With hybrid DFT (HSE06), we obtain for Zn₃SnS₂Se₂ (No. 65) a cell volume of 314.3 Å³ and a number of atoms in the cell of 16.
Calculations on CaNiF₅ (No. 15) with DFT (r2SCAN) yield a cell volume of 390.9 Å³, a number of atoms in the cell of 28 and a volume per atom of 13.96 Å³.
Calculations on TiMoReS₆ (No. 156) with rVV10 yield a cell volume of 167.7 Å³ and a number of formula units Z of 1.
With DFT (r2SCAN), we obtain for BaMg₇Al₅ (No. 44) a cell volume of 568.1 Å³ and a number of atoms in the cell of 26.
With DFT (r2SCAN), we obtain for Ti₅MoSi₂ (No. 115) a cell volume (8 atoms) of 121.8 Å³.
With DFT (PBEsol), we obtain for Ca₂Mg₂AsTe₂Cl (No. 44) a cell volume (16 atoms) of 423.8 Å³.
Calculations on RbCu₂Br₃ (No. 63) with DFT (r2SCAN) yield a cell volume (24 atoms) of 682.6 Å³.
With r²SCAN+rVV10, we obtain for ScZrRuCu (P4mm) a cell volume of 67.70 Å³ and a number of atoms in the cell of 4.
With AM05, we obtain for In₃GaTeSeS₂ (No. 6) a cell volume of 207.7 Å³ and a number of formula units Z of 1.
With DFT (PBE), we obtain for InTe (No. 58) a cell volume of 269.3 Å³ and a number of formula units Z of 4.
Calculations on Ag₂ZnSiO₄ (No. 82) with AM05 yield a cell volume of 205.2 Å³ and a number of formula units Z of 2.
Calculations on AcRuCoO₆ (No. 163) with DFT (PBEsol) yield a cell volume (18 atoms) of 231.3 Å³ and a volume per atom of 12.85 Å³.
With r²SCAN+U, we obtain for TiTaO4 (F222) a cell volume of 302.4 Å³ and a number of formula units Z of 4.
With RPBE, we obtain for L12 YPd3 (Pm-3m) a cell volume of 72.48 Å³ and a number of atoms in the cell of 4.
Calculations on HfNbN₂ (No. 12) with PET-OMAD-S (machine-learned potential) yield a cell volume of 270.0 Å³ and a number of atoms in the cell of 24.
With DFT (PBE), we obtain for Lu2S3 (Pnma) a cell volume (Z = 4) of 410.4 Å³ and a volume per atom of 20.52 Å³.